Within DFT-r2SCAN, Ag3PtCl2F6 (C2/m) is found to have an E above hull of 0.0 meV/atom, a cohesive energy Ec of 3.09 eV per atom, a D(EF) of 0.48 per eV per atom, an unrenormalized Sommerfeld coefficient γ0 of 13.6 mJ/(mol K²), a ρ of 5.88 g/cm³ and a spin-orbit-corrected formation energy per atom of -1.252 eV per atom.
Within DFT-r2SCAN, ThAsSe (P4/nmm, no. 129) is found to have an E above hull of 13 meV/atom, a cohesive energy Ec of 5.42 eV per atom, a D(EF) of 0.32 per eV per atom, an unrenormalized Sommerfeld coefficient γ0 of 2.25 mJ/(mol K²), a ρ of 8.74 g/cm³ and a spin-orbit-corrected formation energy per atom of -1.634 eV per atom.